Compound  Space group  Case  Theory  Remark  Result
rhombohedral ZnHg2CdTe4  R3m  at the lattice parameters of PbHg2ZnTe4  PBEsol  -  N(E) within ~0.2 eV of E_F 0.511 states/eV per atom
cubic Zn6Zr  Fm-3m  -  rSCAN  doubtful  N(E) within ~0.2 eV of E_F 0.736 states/eV per atom
rhombohedral SnCd4S3Te2  R3m  -  optB88-vdW  -  N(E) within ~0.2 eV of E_F 0.182 states/eV per atom
Ir2MgGa  Fm-3m  -  LDA  -  N(E) within ~0.2 eV of E_F 0.288 states/eV per atom; average band velocity magnitude at E_F 8.861 10⁵ m/s
Nb2Ge  I4/mcm  -  PBEsol  -  N(E) within ~0.2 eV of E_F 0.680 states/eV per atom; polycrystalline shear modulus in the Voigt-Reuss-Hill approximation 95.94 GPa; Hill-averaged Young's modulus 246.9 GPa; elastic stiffness coefficient c11 309.2 GPa; elastic stiffness coefficient c12 139.1 GPa; elastic stiffness coefficient c13 140.8 GPa
tetragonal Fe4VTi3  P4/mmm  -  EV93  -  N(E) within ~0.2 eV of E_F 0.814 states/eV per atom
trigonal Sn2CuCo (10-10)  P-3m1  13.8 Å thick film  PBEsol  -  N(E) within ~0.2 eV of E_F 0.676 states/eV per atom
CaNi2Sb2  I4/mmm  -  r2SCAN  -  N(E) within ~0.2 eV of E_F 0.463 states/eV per atom